Simulation summary

r2SCAN+rVV10 with HSE06 band edges run on SrLaAgSe₂S [No. 63], Sr monovacancy (V_Sr), in the growth that favours it most finished: formation energy with Fermi level at valence band top (charge +2) = 2.39 eV, formation energy with Fermi level at valence band top (charge -1) = 2.73 eV, formation energy with Fermi level at valence band top (charge -2) = 3.37 eV
r2SCAN with HSE06 band edges run on HfS₂ [No. 227], Fe substitutional on Hf (Fe_Hf), in the growth that favours it most (remark: further charges may be stable) finished: formation energy with Fermi level at valence band top (charge +4) = 1.77 eV, formation energy with Fermi level at valence band top (charge +3) = 0.93 eV, formation energy with Fermi level at valence band top (charge +1) = 1.14 eV, formation energy with Fermi level at valence band top (charge 0) = 1.58 eV, formation energy with Fermi level at valence band top (charge -1) = 2.14 eV, formation energy with Fermi level at valence band top (charge -2) = 3.39 eV
r2SCAN with HSE06 band edges run on matlockite-type SrClF [P4/nmm], interstitial H, in the growth that favours it most (remark: further charges may be stable) finished: formation energy with Fermi level at valence band top (charge +1) = -1.17 eV, formation energy with Fermi level at valence band top (charge 0) = 3.33 eV, formation energy with Fermi level at valence band top (charge -1) = 7.85 eV
r2SCAN with HSE06 band edges run on LaGeBO₅ [No. 144], F substitutional on O (F_O), site 3a at 0.55 0.39 0.66, in the growth that favours it most finished: formation energy with Fermi level at valence band top (charge +1) = -2.09 eV, formation energy with Fermi level at valence band top (charge 0) = 1.75 eV, formation energy with Fermi level at valence band top (charge -1) = 4.50 eV
r2SCAN+rVV10 with HSE06 band edges run on Sr₂ZnP₂ [No. 72], antisite Sr on the Zn sublattice (Sr_Zn), in the growth that favours it most finished: formation energy with Fermi level at valence band top (charge 0) = 1.58 eV
r2SCAN with HSE06 band edges run on ordered Hg₀.₅Zn₀.₅S [No. 115], H interstitial (Hᵢ), in the growth that favours it most finished: formation energy with Fermi level at valence band top (charge +1) = 0.17 eV, formation energy with Fermi level at valence band top (charge 0) = 1.70 eV
r2SCAN with HSE06 band edges run on zircon-type HfSiO₄, B substitutional on O (B_O), in the growth that favours it most (remark: further charges may be stable) finished: formation energy with Fermi level at valence band top (charge +3) = -6.20 eV, formation energy with Fermi level at valence band top (charge 0) = 5.75 eV, formation energy with Fermi level at valence band top (charge -1) = 10.27 eV, formation energy with Fermi level at valence band top (charge -2) = 15.76 eV
r2SCAN with HSE06 band edges run on cristobalite-type BPO₄ [No. 82], C substitutional on O (C_O), in the growth that favours it most finished: formation energy with Fermi level at valence band top (charge +1) = 1.27 eV, formation energy with Fermi level at valence band top (charge 0) = 4.23 eV, formation energy with Fermi level at valence band top (charge -1) = 9.68 eV, formation energy with Fermi level at valence band top (charge -2) = 17.02 eV
r2SCAN+rVV10 with HSE06 band edges run on Bi₆TeO₁₂ [No. 148], native O interstitial (Oᵢ), in the growth that favours it most (remark: further charges may be stable) finished: formation energy with Fermi level at valence band top (charge +2) = 1.04 eV, formation energy with Fermi level at valence band top (charge +1) = 1.70 eV, formation energy with Fermi level at valence band top (charge 0) = 1.88 eV, formation energy with Fermi level at valence band top (charge -2) = 3.89 eV
r2SCAN with HSE06 band edges run on Na₂HgO₂ [No. 139], antisite Hg on the Na sublattice (Hg_Na), in the growth that favours it most finished: formation energy with Fermi level at valence band top (charge -1) = 3.85 eV
r2SCAN with HSE06 band edges run on MoO₃ [No. 33], native Mo interstitial (Moᵢ), in the growth that favours it most (remark: further charges may be stable) finished: formation energy with Fermi level at valence band top (charge +6) = -11.98 eV
r2SCAN with HSE06 band edges run on CaMgGe [Pnma], Li on Ca's site, in the growth that favours it most finished: formation energy with Fermi level at valence band top (charge 0) = 0.19 eV, formation energy with Fermi level at valence band top (charge -1) = 0.19 eV